Calculated properties

crystal  symmetry  case  functional  remark  result
TlAtBr2  R-3m  -  r2SCAN+rVV10  -  formation energy relative to the convex hull 86 meV per atom; mass density 5.29 g/cm3; E_form (SOC) -0.460 eV/atom
SnBeK2Cl6  R3  -  HSE  -  computed bandgap energy 5.01 eV
SnTlRh3S2  R-3m  -  r²SCAN  -  formation energy relative to the convex hull 0.0 meV per atom; cohesive energy 4.45 eV/atom; mass density 9.07 g/cm3; E_form (SOC) -0.510 eV/atom
CrK5O4F2  Amm2  -  r2SCAN+U  -  Curie–Weiss temperature -1.5 K
amorphous germanium-antimony-tellurium (7 at.% Ge, 35 at.% Sb and 58 at.% Te)  -  -  r2SCAN+rVV10  a learned potential made the glass  vibrational specific heat (harmonic, T = 500 K) 0.203 J/g·K; vibrational specific heat (harmonic, T = 600 K) 0.204 J/g·K
monoclinic V6C5  C2/m  neutral point defect v_C (site 3 of 3), 33-atom cell  r²SCAN  -  avg. 1NN radial relaxation around the defect (+ outward, − inward) 0.054 Å; largest displacement magnitude among host-lattice atoms 0.085 Å
Fm-3m Cu(100) on Pcca BiGaO3(100)  -  -  r2SCAN+rVV10  this method failed a lab check: work of separation  W_sep 1.19 J m⁻²
La5RhSn4  Cmcm  -  r²SCAN  -  mass density 6.88 g/cm3; energy relative to the most stable decomposition products 74 meV per atom; cohesive energy 4.67 eV/atom; density of states at the Fermi energy 0.54 per eV per atom
Mn2Fe4Ge2C  Fmmm  -  r2SCAN with spin–orbit coupling  -  MAE/V 1.64 MJ/m³; magnetic anisotropy energy (MAE) 0.19 meV per magnetic atom
ordered Mg0.8Zn0.2Se  R3m  (11-20) slab, 4.1 Å film  N12-SX  -  computed minimum direct band gap 3.849 eV
Ga3AgBa  I4mm  -  r2SCAN+D3(BJ)  -  heat of formation -0.41 eV/atom
AlNi6Ge  Fm-3m  double counting: fixed, bands: r2scan, kelvin: 600  r2SCAN+DMFT at 600 K with a fixed double counting, paramagnetic  -  E_g (DMFT, paramagnetic) 0.0 eV
CdCuCsS2  Cmme  -  r²SCAN  -  V/N 27.3 Å³/atom
ordered Hf2.5Ti2.5Si3  Amm2  -  r²SCAN  -  Hf 5d orbital occupancy per atom 3.2; Hf 5d-band center vs. E_F (occupied states) -2.24 eV; Ti 3d orbital occupancy per atom 3.0; Ti 3d-band center vs. E_F (occupied states) -1.62 eV; Si 3p orbital occupancy per atom 3.1; Si 3p-band center vs. E_F (occupied states) -3.12 eV
Al2AgZr2  P4/mbm  (100) slab, 16.6 Å film  HISS  -  density of states N(E) averaged over approximately E_F ± 0.2 eV 0.342 states/eV per atom
Zn5Pd6Y  Cmmm  -  r²SCAN  -  resistivity × MFP, worst axis 21.5 ×10⁻¹⁶ Ω m²
ZrCaCsF7  Cmcm  -  r²SCAN  -  V/N 16.9 Å³/atom
Au3SrGe  P4/nmm  -  r²SCAN  -  intraband plasma frequency Ω_p 5.2 eV; Fermi velocity v_F (rms) 0.73 ×10⁶ m/s; spin-summed Fermi-level DOS 0.43 per eV per atom; electron–phonon coupling constant λ 1.33; transport EPC parameter 1.39; median phonon energy weighted by α_tr²F(ω)/ω 3.1 meV
Ca3Zn2In9  Immm  -  r²SCAN  -  resistivity × MFP, worst axis 22.5 ×10⁻¹⁶ Ω m²
Pc Ag2ZnSiS4(010) on I4/mmm Sr2TiO4(110)  -  -  r2SCAN+rVV10  -  W_sep 0.75 J m⁻²; shortest nearest-neighbor distance across the interface 1.93 Å; interface dipole (ID) 1.24 eV
stannite-type SnMgCu2S4  -  -  r²SCAN  -  maximum polar-mode LO frequency ω_LO 370 1/cm
In2RhCa3  C2/c  -  r²SCAN  -  interband imaginary permittivity ε″ at 3 eV 8.5; interband imaginary permittivity ε″ at 5 eV 4.8
CsCOF3  P21/c  free holes  r2SCAN with spin–orbit coupling  The holes are so heavy that they may hop rather than move in bands, which the calculation assumes  max. power factor/τ (T = 300 K) 2.2 ×10¹⁰ W/(m K² s); max. power factor/τ (T = 600 K) 2.0 ×10¹⁰ W/(m K² s)
AlY4Te3  Cmmm  -  r2SCAN+rVV10  -  computed bandgap energy 0.00 eV